{"formula": "Be4In5Ir3S16", "sg": "P2_1/c, No. 14", "xc": "r²SCANh", "cell volume V (Z = 2) [Å³]": 1053}
{"formula": "YCdPb", "sg": "F-43m", "xc": "PBEsol", "cell volume V [Å³]": 334.5, "number of atoms in the cell": 12}
{"formula": "InNiBi", "sg": "F-43m, No. 216", "xc": "PBEsol", "cell volume [Å³]": 255.6, "number of atoms in the cell": 12}
{"formula": "ilmenite NaBiO3", "sg": "R-3, No. 148", "xc": "vdW-DF-cx", "unit-cell volume (hexagonal axes, Z = 6) [Å³]": 440.7, "volume per atom [Å³]": 14.69}
{"formula": "NaLa2TlTe4", "sg": "P2/m", "xc": "r2SCAN", "unit cell volume (8 atoms) [Å³]": 295.2}
{"formula": "β′-MoO3", "sg": "P21/c", "xc": "r2SCAN", "volume of the unit cell [Å³]": 429.2, "number of formula units Z": 8, "volume per atom [Å³]": 13.41}
{"formula": "Cd2SnGeAs4", "sg": "I-4, No. 82", "xc": "r2SCAN", "volume of the unit cell [Å³]": 428.7, "number of formula units Z": 2}
{"formula": "NaF", "sg": "Pm-3m, No. 221", "xc": "HSE06", "unit cell volume [Å³]": 22.46, "number of formula units Z": 1}
{"formula": "CsHoZnSe3", "sg": "Cmcm, No. 63", "xc": "r²SCAN+rVV10", "cell volume [Å³]": 702.5, "number of formula units Z": 4, "volume per atom [Å³]": 29.27}
{"formula": "FeAs2O7", "sg": "C2, No. 5", "xc": "r²SCAN+U", "unit cell volume [Å³]": 244.6, "number of formula units Z": 2}
{"formula": "Ti4Ru3Cu", "sg": "Fmmm", "xc": "PBEsol", "unit cell volume [Å³]": 901.4, "number of atoms in the cell": 64}
{"formula": "HfPdCu", "sg": "P4/nmm", "xc": "HSE06", "unit cell volume (Z = 2) [Å³]": 97.16}
{"formula": "Pt3B2", "sg": "R-3c, No. 167", "xc": "r2SCAN", "unit cell volume (hexagonal axes) [Å³]": 368.4, "number of atoms in the cell": 30}
{"formula": "UBi2", "sg": "P4/nmm, No. 129", "xc": "PBEsol", "remark": "not the ground state", "unit cell volume (6 atoms) [Å³]": 171.1}
{"formula": "Zr3Ge3N8", "sg": "R3, No. 146", "xc": "PBE", "conventional cell volume (hexagonal axes) [Å³]": 578.4, "number of formula units Z": 3, "volume per atom [Å³]": 13.77}
{"formula": "C10H8ClP3", "sg": "P-1, No. 2", "xc": "rVV10", "conventional cell volume [Å³]": 567.6, "number of formula units Z": 2}